DFT results

formula	space group	system	functional	remark	result
Sr2Pd4AlGe3	P-4m2	-	DFT-r2SCAN	-	mean Bader basin volume V_Bader of Sr 18.1 Å³; mean Bader basin volume V_Bader of Pd 23.2 Å³; mean Bader basin volume V_Bader of Al 10.5 Å³; mean Bader basin volume V_Bader of Ge 19.3 Å³
BaLa2O5Zn	I4/mcm, no. 140	electron carriers	HSE06+SOC	-	S (900 K, doping 1e+18 cm⁻³) -620 μV K⁻¹; S (900 K, doping 1e+19 cm⁻³) -422 μV K⁻¹; S (900 K, doping 1e+20 cm⁻³) -230 μV K⁻¹; S (900 K, doping 1e+21 cm⁻³) -73 μV K⁻¹
Mg6Cd3In	P21/m	-	DFT-r2SCAN	-	atomic volume 22 Å3/atom
Mg5NbRh6	Cmmm, no. 65	-	DFT-r2SCAN	-	bare Drude plasma energy 4.88 eV; minimum Drude plasma frequency over polarization directions 4.60 eV; ħω of the lowest plasmon 14.92 eV; total solar absorptance of an opaque surface 40 %; luminous transmittance of a 10 nm thick film 22 %; energy width ΔE of the hyperbolic window 0.00 eV
tin selenide monolayer/niobium nitride (100)	-	-	r2SCAN+rVV10 with HSE06 band edges	the sheet didn't stay whole; this method failed a lab check: a barrier's change between two contacts, against spectra	n-type SBH 0.20 eV; p-type SBH 1.345 eV
Mn2Rh3Ge	P63/mmc	-	DFT-HSE06	not the ground state	D(E) averaged from about 0.4 eV below to about 0.4 eV above E_F 0.449 states/eV per atom; spin polarisation of the electronic states near the Fermi level 2.73 %; largest local magnetic moment (spin contribution) 4.465 μB
InIrPdY	F-43m, no. 216	-	DFT-r2SCAN	-	rigidity modulus 25.6 GPa; Young's modulus E 72.3 GPa; Poisson ratio 0.41; theoretical density 11.1 g/cm3; inverse volume compressibility 137 GPa; A_U 7.0
BNiRh	Fdd2, no. 43	-	DFT-r2SCAN	-	main component V_zz of the EFG tensor at B 0.64 ×10²¹ V/m²; B-site field-gradient asymmetry parameter 0.96; magnitude of C_Q(B) 0.627 MHz; frequency of the uppermost B NQR line 0.358 MHz